Calculated properties

With r2SCAN meta-GGA, we obtain for AlNi3Sc3 in Cmcm, orthorhombic a volume-specific absorption cross-section σ_abs/V of a small sphere in H₂O (400–700 nm) of 18 μm²/μm³ and a volume-specific absorption cross-section σ_abs/V of a small sphere in H₂O (700–1350 nm) of 5.9 μm²/μm³. Calculations on LiNaGeF6 in P312, trigonal with r2SCAN meta-GGA yield an energy offset between the first and second valence bands of 0.00 eV. Calculations on PtCuBiSe3 in P212121, orthorhombic with r2SCAN meta-GGA yield an n-type DOS effective mass of 0.59 mₑ, a N_c at 300 K of 1.1e+19 cm⁻³, an E_CB2 − E_CB1 of 0.17 eV, an effective hole mass of 0.76 mₑ, a DOS effective mass m*_DOS (holes) of 1.0 mₑ and an effective DOS N_v (T = 300 K) of 2.6e+19 cm⁻³. Calculations on Mn4BaSb12 in Im-3, cubic with r²SCAN+rVV10 yield a largest spin magnetic moment in an atom-centered sphere of 3.59 μB and an energy of the lowest competing magnetic order relative to the lowest altermagnetic order of -40 meV per magnetic atom. With r²SCAN+rVV10 with HSE06 band edges, we obtain for Sr3SiO(010) (Pnma) grown on MgSiN2(010) (Pna21) a valence band discontinuity ΔE_v (positive if higher in Sr3SiO) of 3.19 eV and a conduction band discontinuity ΔE_c (positive if higher in Sr3SiO) of -1.71 eV. Calculations on MnBaGe in P4/nmm, tetragonal with r2SCAN meta-GGA yield a Bader volume averaged over Ba sites of 31.0 Å^3, a Bader volume averaged over Mn sites of 16.0 Å^3 and a Bader volume averaged over Ge sites of 33.7 Å^3. With PBEsol+DMFT at 600 K, paramagnetic, we obtain for RuSnBa3O7 in I4mm, tetragonal an effective mass enhancement from dynamical mean-field theory of 3.29, a Sommerfeld parameter γ per f.u. in dynamical mean-field theory (DMFT) of 32.0 mJ/(mol K²), a DMFT local moment μ_loc (instantaneous) of 1.929 μB, a long-lived local magnetic moment (DMFT) of 1.41 μB and a paramagnetic DMFT band gap of 0.0 eV. With r²SCAN+U, we obtain for SrFe3(P2O7)2 in P21/c (at 300 K) a frequency at which the normalised accumulated lattice thermal conductivity reaches 50% of 60 cm^-1 and a frequency at which the normalised accumulated lattice thermal conductivity reaches 90% of 166 cm^-1. With PET-OMAD-S (machine-learned potential), we obtain for Al6K in Pm-3m, cubic an atomic volume of 33.8 Å3/atom. With r²SCAN+rVV10, we obtain for C10H11Cl2NO2 in Pc, monoclinic a 44 component of the elastic stiffness tensor in Voigt notation of 4.0 GPa, a 55 component of the elastic stiffness tensor in Voigt notation of 4.1 GPa, a 66 component of the elastic stiffness tensor in Voigt notation of 6.4 GPa, a 15 component of the elastic stiffness tensor in Voigt notation of -0.4 GPa, a 25 component of the elastic stiffness tensor in Voigt notation of 1.0 GPa and a 35 component of the elastic stiffness tensor in Voigt notation of -1.5 GPa. Calculations on AlMgAsSe in Pmm2, orthorhombic with HSE06 hybrid DFT yield a computed smallest direct band-gap energy E_g,dir of 2.40 eV, a computed E_g^SOC of 2.34 eV, a mass per unit volume of 3.47 g/cm³ and an energy relative to the most stable decomposition products of 30 meV per atom. Calculations on Ti8C2N3 in C2/m, monoclinic (under 12 GPa) with r2SCAN meta-GGA yield a unit-cell parameter a of 10.31 Å, a cell parameter along the b axis of 5.943 Å, a unit-cell edge length c of 5.074 Å, a mass per unit volume of 5.100 g/cm³, a mean distance to the closest neighbouring atom of 2.061 Å and a minimum distance from C to its nearest neighbors of 2.071 Å. With r2SCAN meta-GGA, we obtain for KGaH4 in Pnma an ε_s of 6.7. Calculations on In3Ti4Hf in P4/mmm, tetragonal with r2SCAN meta-GGA yield a magnitude of the Ti spin magnetic moment with spin-orbit coupling of 0.78 μB. Calculations on L10 PtCo in P4/mmm, tetragonal (uniaxial strain ∥ [001]: -2%) with DFT (PBEsol) yield a wavenumber of the lowest-lying optical phonon at the Brillouin zone centre (negative if imaginary) of 170.3 cm^-1. With r2SCAN meta-GGA, we obtain for Cu2FeSiS4 in Pmn21 a formation energy of -0.57 eV per atom. Calculations on C on As's site in CuAu-I ordered InGaAs2 in P-4m2 (an ordered alloy) with HSE06 hybrid DFT yield a magnetic moment (q = -1) of 0 μB. Calculations on the AlGaAs (Al fraction 0.9375)/GaAsP (P fraction 0.0625) heterojunction on a (001) GaAs substrate with HSE06 + SOC yield a conduction band discontinuity ΔE_c (positive if higher in GaAs0.9375P0.0625) of -0.084 eV, a valence band discontinuity ΔE_v (positive if higher in Al0.9375Ga0.0625As) of -0.530 eV, a computed bandgap of Al0.9375Ga0.0625As of 1.968 eV and a computed bandgap of GaAs0.9375P0.0625 of 1.354 eV. With r2SCAN meta-GGA, we obtain for Zr3Al in Pmmn a formation energy of -0.27 eV per atom. Calculations on CoHfBC in P4/nmm, tetragonal with r2SCAN meta-GGA (remark: metallic, and in good metals electrons carry most of the heat) yield a ratio of bulk to shear moduli (K/G) of 1.84, a longitudinal sound velocity of 6.44 km s⁻¹, a shear sound velocity of 3.61 km s⁻¹, a Debye velocity of 4.02 km s⁻¹, a characteristic Debye temperature Θ of 550 K and a minimum lattice thermal conductivity of 1.6 W/mK. Calculations on Rb4RhAsCl12 in P4/mmm with r²SCAN+rVV10 yield a total magnetic moment per atom of 0.01 μB per atom. With r2SCAN meta-GGA, we obtain for IrCoSr3O6 in R-3c, rhombohedral a formation energy of -2.19 eV per atom. Calculations on PdRb16Ge7Cl46 in I4/mmm, tetragonal with r²SCAN+rVV10 yield a total magnetic moment per atom of 0.00 μB per atom. Calculations on InAu6Pd in P-6m2, hexagonal with r2SCAN meta-GGA yield an imaginary dielectric function ε_2 (interband only) at 3 eV of 8.3 and an imaginary dielectric function ε_2 (interband only) at 5 eV of 5.5. Calculations on SnGa2Sr in Pnma, orthorhombic with r2SCAN meta-GGA yield a Ga 4s electron count per atom (filled states) of 1.2, a DOS-weighted average of E − E_F over occupied Ga 4s states of -6.50 eV, a Ga 4p electron count per atom (filled states) of 2.4, a DOS-weighted average of E − E_F over occupied Ga 4p states of -3.08 eV, a Sn 5s electron count per atom (filled states) of 1.4 and a DOS-weighted average of E − E_F over occupied Sn 5s states of -7.37 eV. With r2SCAN meta-GGA, we obtain for CuPt14W in P4/mmm, tetragonal a worst-axis resistivity scaling figure of merit ρ_0 × λ of 11.2 ×10⁻¹⁶ Ω m². Calculations on a-Se68Ge23Te9 with r²SCAN+rVV10 (remark: a learned potential made the glass) yield a harmonic phonon specific heat at 100 K of 0.210 J/(g K), a harmonic phonon specific heat at 150 K of 0.251 J/(g K), a harmonic phonon specific heat at 200 K of 0.271 J/(g K), a harmonic phonon specific heat at 250 K of 0.282 J/(g K), a harmonic phonon specific heat at 300 K of 0.288 J/(g K) and a harmonic phonon specific heat at 400 K of 0.295 J/(g K). With r²SCAN with HSE06 band edges, we obtain for a chlorine atom occupying an oxygen lattice site (Cl(O)) in hexagonal perovskite barium nickelate (at the defect's most favorable μ limit) (remark: further charges may be stable) an E_form (E_F at midgap) of 1.93 eV. With r²SCAN+U, we obtain for TiBeLiF7 in R3, rhombohedral an energy relative to the most stable decomposition products of 25 meV per atom. With r²SCAN+U, we obtain for Ce2NCl2F in Ibam, orthorhombic a m_e* of 1.30 mₑ. With r²SCAN+rVV10 with HSE06 band edges, we obtain for Bi12GeO20(100) (I23) grown on GaN(100) (F-43m) a valence band discontinuity ΔE_v (positive if higher in Bi12GeO20) of -0.413 eV. Calculations on BaSrLaBiO6 in P-1 with r2SCAN meta-GGA (remark: without LO-TO splitting) yield a highest-frequency Γ mode without LO–TO splitting of 633 cm^-1.